DFT results

Hf<sub>2</sub>Ni<sub>2</sub>Rh<sub>4</sub>B (I4/mmm, No. 139) was studied in DFT (r2SCAN), where its computed E<sub>g</sub>^SOC equals 0.00 eV.
Within hybrid DFT (HSE06), Ca<sub>2</sub>SbAs<sub>2</sub> (P4/mbm, No. 127) is found to have a computed E<sub>g</sub>^SOC of 0.00 eV.